Calculated properties

At the Boltzmann equation in r2SCAN+U, with Tb's mass set to 45 level, Tb2NiMnO6 (P2_1/c) (temperature: 300, grain: 50, mass of: Tb, mass: 45.0) shows a mean width of the phonons, as a share of their frequency, at 300 K by the Boltzmann equation in r2SCAN+U, with one element's mass changed of 1.30 %, a share of the lattice thermal conductivity that is tunnelling between modes at 300 K by the Boltzmann equation in r2SCAN+U, with one element's mass changed of 6.00 %, a share of the heat-carrying phonons' scattering that is by four-phonon collisions at 300 K by the Boltzmann equation in r2SCAN+U, with one element's mass changed of 5.0 % and a free path beyond which half of the heat is carried at 300 K by the Boltzmann equation in r2SCAN+U, with one element's mass changed of 32.3 nm.